Computed values

When the Ni_i defect in non-crystalline Ta28.57O71.43 (averaged over sites) is calculated with HSE06 (remark: this method missed its lab check; a learned potential made the glass), the 0 → +1 charge transition level above the valence band top, atoms fixed in the relaxed structure of charge state 0 is 3.08 eV and the vertical transition level (0 → +1), depth below the conduction band minimum is 1.80 eV.
When the H_N defect in non-crystalline Si36.36O45.45N18.18 (averaged over sites) is calculated with HSE06 (remark: this method missed its lab check in oxides; a learned potential made the glass; HSE06 spreads holes too much in silica), the +2 → +1 charge transition level above the valence band top, atoms fixed in the relaxed structure of charge state +2 is 3.89 eV, the vertical transition level (+2 → +1), depth below the conduction band minimum is 1.53 eV, the +1 → 0 charge transition level above the valence band top, atoms fixed in the relaxed structure of charge state +1 is 4.10 eV and the vertical transition level (+1 → 0), depth below the conduction band minimum is 1.26 eV.
When the P_O defect in non-crystalline Si33.33O66.67 (averaged over sites) is calculated with HSE06 (remark: this method missed its lab check; a learned potential made the glass; HSE06 spreads holes too much in silica), the -1 → 0 charge transition level above the valence band top, atoms fixed in the relaxed structure of charge state -1 is 3.81 eV and the vertical transition level (-1 → 0), depth below the conduction band minimum is 3.68 eV.
When the C_O defect in non-crystalline Nb28.57O71.43 (averaged over sites) is calculated with HSE06 (remark: this method missed its lab check; a learned potential made the glass), the -2 → -1 charge transition level above the valence band top, atoms fixed in the relaxed structure of charge state -2 is 1.60 eV and the vertical transition level (-2 → -1), depth below the conduction band minimum is 2.71 eV.
When the C_Ge defect in non-crystalline Ge33.33O66.67 (averaged over sites) is calculated with HSE06 (remark: this method missed its lab check; a learned potential made the glass; only 2 of 6 sites gave a value), the -1 → -2 charge transition level above the valence band top, atoms fixed in the relaxed structure of charge state -1 is 5.76 eV and the vertical transition level (-1 → -2), depth below the conduction band minimum is -0.52 eV.
We ran HSE06 on the Vac_O defect in non-crystalline W25O75 (averaged over sites) (remark: this method missed its lab check; a learned potential made the glass; only 1 of 6 sites gave a value) and found that its +2 → +1 charge transition level above the valence band top, atoms fixed in the relaxed structure of charge state +2 is 3.64 eV, its vertical transition level (+2 → +1), depth below the conduction band minimum is 0.12 eV, its -1 → 0 charge transition level above the valence band top, atoms fixed in the relaxed structure of charge state -1 is 2.60 eV, its -2 → -1 charge transition level above the valence band top, atoms fixed in the relaxed structure of charge state -2 is 3.64 eV and its vertical transition level (-2 → -1), depth below the conduction band minimum is 0.12 eV.
We ran HSE06 on the Au_Al defect in non-crystalline Al40O60 (averaged over sites) (remark: this method missed its lab check; a learned potential made the glass) and found that its -2 → -1 charge transition level above the valence band top, atoms fixed in the relaxed structure of charge state -2 is 1.35 eV and its vertical transition level (-2 → -1), depth below the conduction band minimum is 4.12 eV.
We ran HSE06 on Si on O's site in amorphous Y2O3 (mean over sites) (remark: this method missed its lab check; a learned potential made the glass) and found that its +1 → +2 charge transition level above the valence band top, atoms fixed in the relaxed structure of charge state +1 is 2.00 eV, its vertical transition level (+1 → +2), depth below the conduction band minimum is 3.20 eV, its +1 → 0 charge transition level above the valence band top, atoms fixed in the relaxed structure of charge state +1 is 4.28 eV, its vertical transition level (+1 → 0), depth below the conduction band minimum is 0.92 eV, its 0 → +1 charge transition level above the valence band top, atoms fixed in the relaxed structure of charge state 0 is 2.43 eV and its vertical transition level (0 → +1), depth below the conduction band minimum is 2.77 eV.
We ran HSE06 on the Ta_Si defect in non-crystalline Si42.86N57.14 (averaged over sites) (remark: this method missed its lab check in oxides; a learned potential made the glass; only 3 of 6 sites gave a value) and found that its 0 → -1 charge transition level above the valence band top, atoms fixed in the relaxed structure of charge state 0 is 3.28 eV and its vertical transition level (0 → -1), depth below the conduction band minimum is 0.88 eV.
We ran HSE06 on Ge on Ti's site in amorphous SrTiO3 (mean over sites) (remark: this method missed its lab check; a learned potential made the glass) and found that its -2 → -1 charge transition level above the valence band top, atoms fixed in the relaxed structure of charge state -2 is 1.48 eV and its vertical transition level (-2 → -1), depth below the conduction band minimum is 3.33 eV.
When the Y_La defect in non-crystalline La20Al20O60 (averaged over sites) is calculated with HSE06 (remark: this method missed its lab check; a learned potential made the glass; only 2 of 6 sites gave a value), the +1 → 0 charge transition level above the valence band top, atoms fixed in the relaxed structure of charge state +1 is 1.95 eV and the vertical transition level (+1 → 0), depth below the conduction band minimum is 3.34 eV.
When the Mn_Zr defect in non-crystalline Zr18.18Al18.18O63.64 (averaged over sites) is calculated with HSE06 (remark: this method missed its lab check; a learned potential made the glass), the 0 → -1 charge transition level above the valence band top, atoms fixed in the relaxed structure of charge state 0 is 3.27 eV, the vertical transition level (0 → -1), depth below the conduction band minimum is 2.00 eV, the -1 → -2 charge transition level above the valence band top, atoms fixed in the relaxed structure of charge state -1 is 4.66 eV and the vertical transition level (-1 → -2), depth below the conduction band minimum is 0.61 eV.